Simulation summary

At the GGA-PBEsol level, Pb5Bi2O2 [P4/mmm] (on the lattice of Ba5Bi2O2) (remark: doubtful) shows a DOS near E<sub>F</sub> (about ±0.2 eV) of 0.154 states/eV per atom.